Computed values

* fluorite-type germania: LDA unit cell volume (Z = 4) 105.8 Å³
* t-selenium: HSE06+D3 unit cell volume 88.53 Å³, number of atoms in the cell 3
* zirconium tantalum carbide (ZrTa3C2) (C2/m): PBEsol unit cell volume 341.5 Å³, number of formula units Z 4
* intermetallic Zr4Co2In5 (P2/m): r2SCAN unit cell volume 223.3 Å³, number of atoms in the cell 11
* Cd3PBi (Cmme): RPBE unit cell volume (20 atoms) 566.7 Å³
* Pt2SbTe2 (P63/mmc): r²SCAN+rVV10 unit cell volume 231.9 Å³, number of formula units Z 2
* VCsOF3 (Pbam): r2SCAN unit cell volume 411.8 Å³, number of formula units Z 4, volume per atom 17.16 Å³
* magnesium cadmium sulfide (MgCd5S6) (Cm): PBEsol unit cell volume (24 atoms) 583.7 Å³